formula, space group, theory, vacuum level shift ΔE_vac across the layer [eV], monolayer thickness between outermost atomic centers [Å], strain ε of the layer when freed from the bulk [%], bulk interlayer spacing [Å], closest interlayer contact distance [Å]
BiInS₂, "R3m, #160", r2SCAN+rVV10, 0.92, 5.04, -1.1, 7.71, 3.50